Simulation summary

| formula | symmetry | case | method | remark | result |
|---|---|---|---|---|---|
| β-tellurium dioxide | Pbca, No. 61 | lithium in an interstitial position (Liᵢ) | r2SCAN+rVV10 with HSE06 band edges | further charges may be stable | zero-phonon transition energy for hole capture by the q = 0 defect 2.95 eV; Franck–Condon relaxation energy on hole trapping by the 0 charge state 1.69 eV; average phonon energy for hole capture in charge state 0 43 meV; lower-bound estimate of the Huang–Rhys parameter S for hole trapping in charge state 0 39.5; classical barrier height E_b for nonradiative h⁺ capture at q = 0 0.23 eV; PL peak position for radiative hole capture by the 0 charge state 1.26 eV |
| CaFe₂(P₂O₇)₂ | P-1, No. 2 | - | r2SCAN+U and HSE06 | - | electronic contribution to the dielectric constant 3.04; ionic dielectric constant ε_ion 8.12; RI 1.74; optical birefringence 0.076; normal-incidence reflectivity from ε_∞ 0.074; electronic polarizability volume 24.4 Å³ per formula unit |
| Sr₂Au | I4/mcm, No. 140 | - | OFR2 | doubtful: it includes the strain energy of another functional's geometry | ΔE_f -0.49 eV atom⁻¹ |
| La₃Mg₃IrAu₂ | P-62m, No. 189 | - | r²SCAN | metallic, and in good metals electrons carry most of the heat | B/G ratio 3.31; longitudinal elastic wave velocity (v_l) 3.39 km s⁻¹; transverse wave speed c_T 1.57 km s⁻¹; mean sound velocity v_m 1.77 km s⁻¹; Debye temperature θ_D 181 K; minimum lattice thermal conductivity κ_min 0.43 W/mK |
| In₅Bi₂ | C2/m, No. 12 | - | r2SCAN+rVV10 | - | 5s-projected local density of states at the Fermi level per eV per indium atom 0.14; 5p-projected local density of states at the Fermi level per eV per indium atom 0.30; 6s-projected local density of states at the Fermi level per eV per bismuth atom 0.049; 6p-projected local density of states at the Fermi level per eV per bismuth atom 0.54 |
| HfNbBN | R3m, No. 160 | - | PBEsol | - | lowest q = 0 optical phonon frequency ν_opt (minus sign if imaginary) 143.8 cm⁻¹; ρ_ph(300 K) in the ab plane 27.43 uOhm cm; phonon-induced electrical resistivity in the c direction at 300 K 25.41 uOhm cm; electron-phonon coupling strength λ 0.682; electron mean free path λ (300 K) 4.191 nm |
| Sc₃GaAl | Cmcm, No. 63 | - | r²SCAN | - | average partial charge on gallium by Bader partitioning -1.61 e; average partial charge on aluminum by Bader partitioning -1.49 e |
| ordered Hg₀.₅Zn₀.₅Se | I-42d, No. 122 | - | r2SCAN+rVV10 shifted to the HSE06 gap | - | refractive index at 589 nm (E ⊥ c) 3.01; c-axis refractive index at 589 nm 2.92 |
| LiSi₂N₃ | Cmc2₁, No. 36 | at 600 K | r²SCAN | - | median phonon MFP for thermal transport 51 nm; median group velocity of heat-carrying phonons 5.8 km s⁻¹; median heat-carrier lifetime 7.8 ps |
| BaSrZnP2 | Cmc21 | temperature: 900, bands: hse06, doping: 19 | Boltzmann transport at a constant relaxation time (r2SCAN's bands fitted to HSE06's, with spin-orbit coupling) | - | CRTA Seebeck coefficient α at 900 K for 10¹⁹ cm⁻³ electron doping -356 uV/K; conductivity effective mass m*_c for 10¹⁹ cm⁻³ n-type doping at 900 K 0.42 m_e; Fermi surface complexity factor at an electron concentration of 10¹⁹ cm⁻³ and 900 K 1.4; maximum n-type power factor at 900 K (τ = 10 fs) 20.6 μW/(cm K²); (S²σ)_max for electron doping along the highest-PF axis (CRTA, τ = 10 fs, T = 900 K) 46.7 μW/(cm K²); n-type power factor anisotropy at 900 K (best-axis peak over worst-axis value at the same doping) 15.7 |
| MgGeSbAs | P1 | - | PBEsol | - | cell volume per atom 27.8 Å3/atom |
| MgZrRh2 | Fm-3m | - | r²SCAN | - | DOS at E_F 0.23 per eV per atom |
| ordered La₂Se₁.₅S₁.₅ | P-1, No. 2 | 2 + 2 superlattice | HSE06 | - | median ħω of optical transitions 5.588 eV |
| P63mc BeO(10-10) on I-42d ZnCN2(100) | - | - | r2SCAN+rVV10 | - | work per unit area to separate the interface into two free surfaces 0.67 J m⁻²; minimum distance across the interface d_min 1.85 Å; interfacial dipole shift -0.01 eV |
| Ta2RuNi | P4/mmm | - | LDA | - | lowest q = 0 optical phonon frequency ν_opt (minus sign if imaginary) 97.07 cm⁻¹ |
| NdMoN3 | Pna21 | - | r²SCAN | - | mass density 7.31 g/cm^3; decomposition energy ΔE_d (compound minus competing phases) 16 meV atom⁻¹ |